Calculated properties

| Compound | Space group | Method | Bulk elastic modulus [GPa] |
|---|---|---|---|
| KOH | P21/c | r2SCAN | 30 |